Computed values

Compound, Space group, Method, Result
GaCr4S8, F-43m, DFT (r2SCAN), mean Bader charge (Ga) 1.33 e; mean Bader charge (Cr) 1.41 e; mean Bader charge (S) -0.87 e
K3Lu(PO4)2, "P21/m, No. 11", DFT (r2SCAN), mean Bader charge (K) 0.86 e; mean Bader charge (Lu) 2.32 e; mean Bader charge (P) 3.86 e; mean Bader charge (O) -1.58 e
Mn3Ni12Sb, P4/mmm, DFT (r2SCAN), mean Bader charge (Mn) 0.68 e; mean Bader charge (Ni) -0.20 e; mean Bader charge (Sb) 0.32 e
NaGaH4, "Cmcm, No. 63", DFT (r2SCAN), mean Bader charge (Na) 0.88 e; mean Bader charge (Ga) 1.08 e; mean Bader charge (H) -0.49 e
AgZn2Al3, "Cmc21, No. 36", DFT (r2SCAN), mean Bader charge (Ag) -0.73 e; mean Bader charge (Zn) -1.22 e; mean Bader charge (Al) 1.06 e
P4O6S, "P21/c, No. 14", r2SCAN+rVV10, mean Bader charge (P) 2.61 e; mean Bader charge (O) -1.57 e; mean Bader charge (S) -1.02 e
Mn3Al, "Fm-3m, No. 225", DFT (r2SCAN), mean Bader charge (Mn) -0.06 e; mean Bader charge (Al) 0.19 e
AuZn12Ga6, "R-3, No. 148", DFT (r2SCAN), mean Bader charge (Au) -0.79 e; mean Bader charge (Zn) 0.11 e; mean Bader charge (Ga) -0.09 e